When orthorhombic KVO3·H2O (Pnma) is calculated with r2SCAN meta-GGA, the EST (electron) is 0.98 eV, the self-trapped electron level depth is 2.14 eV and the V-site electron polaron level below the conduction band edge is 2.14 eV.
We ran r2SCAN meta-GGA on Ag3Al2Si3BO12 (Cc) and found that its EST (electron) is 1.55 eV, its self-trapped electron level depth is 3.07 eV and its Ag-site electron polaron level below the conduction band edge is 3.07 eV.